Simulation summary

* InSe, sheet, +1.6% uniaxial strain along a shortest lattice vector, other dimensions held: vdW-DF-C09 ionisation energy 5.83 eV
* ZnTiN2 [I-42d], (101) surface, ending in half a plane of N over Zn, from the bulk band edges: HSE06 surface ionisation energy 6.68 eV
* Rb2Ni(H2P2O7)2·2H2O [P-1], (001) surface, ending in O over HO, from the bulk band edges: HSE06 surface ionisation energy 8.11 eV
* Al3Ga2LiO8 [P4_332], (100) surface plane: r2SCAN surface ionisation energy 6.00 eV